Task: estimate the r2SCAN result for ZrMnRh2 in Fm-3m.
Answer: reflectivity for light of wavelength 450 nm 47 %, reflectivity for light of wavelength 550 nm 45 %, reflectivity for light of wavelength 633 nm 54 % and reflectivity for light of wavelength 650 nm 56 %

Task: estimate the r2SCAN result for double perovskite OsNiBa₂O₆(110) surface (terminated by 2 O, with Ba₂NiOsO₂ beneath).
Answer: WF 4.4 eV

Q: What does r2SCAN+U give for WTaCa₂O₆ in P2₁/m?
A: The density-of-states mass of conduction electrons is 4.0 mₑ, the effective density of states at the conduction band edge at 300 K is 2e+20 cm^-3, the splitting between the lowest CB and the next like-spin CB is 0.00 eV, the effective mass of holes is 3.1 mₑ, the density of states effective mass of holes is 5.3 mₑ and the effective density of states in the valence band at 300 K is 3.1e+20 cm^-3.

Q: What does r2SCAN+U give for CaV2O6 in Pbcn?
A: The crystal density is 3.90 g/cm3 and the energy relative to competing phases is 9 meV per atom.

Task: estimate the rVV10 result for SrAu2AgGe in Imm2.
Answer: atomic volume 23 Å^3/atom

Q: What does r2SCAN give for CeP5 in P21/m?
A: The atomic volume is 21 Å^3/atom.

Q: What does r2SCAN+rVV10 give for Cd₃Rb₂Cl₈ in C2/m?
A: The conduction-band effective mass along b is 0.42 mₑ, the electron effective mass along c is 0.48 mₑ and the effective electron mass along a* is 0.53 mₑ.

Q: What does HSE06 give for Be₂(AsO₄)(OH)·2H₂O in P2₁/c?
A: The theoretical Eg^dir is 6.81 eV and the theoretical SOC-corrected band gap is 6.75 eV.